Simulation summary

Cd2Sn2SbAs3 (C2), (001) surface, ending in Sb over Cd / r2SCAN+rVV10 / work function 4.24 eV
(100)-oriented cubic Al16Ru7Sc6 surface (Fm-3m, cubic), top layer 4 Al, then 4 Al and Sc / DFT (r2SCAN) / work function 3.75 eV